1. Pb2Zn2SSe3 [R3m]: HSE unit cell volume (hexagonal axes) 695.8 Å³, number of atoms in the cell 24
2. Cu6MnNi5 [Immm]: SevenNet-0 (machine-learned potential) unit cell volume 277.1 Å³, number of atoms in the cell 24, volume per atom 11.55 Å³
3. PbS2Ta [R-3m]: r²SCAN unit-cell volume (hexagonal axes, Z = 3) 267.7 Å³
4. K2PbS4U [P2/m]: r2SCAN+rVV10 volume of the conventional unit cell 218.4 Å³, number of formula units Z 1
5. KTaO3 (potassium metatantalate) [Pm-3m]: vdW-DF-cx cell volume (5 atoms) 63.70 Å³, volume per atom 12.74 Å³
6. Hf2PdW [Cmmm]: HSE unit cell volume 146.1 Å³, number of formula units Z 2
7. Cd2Hg2MgSe5 [C2/m]: GGA-PBEsol unit cell volume (20 atoms) 447.2 Å³
8. HfCuGeSi [P4/nmm]: HSEsol unit-cell volume 122.6 Å³, number of formula units Z 2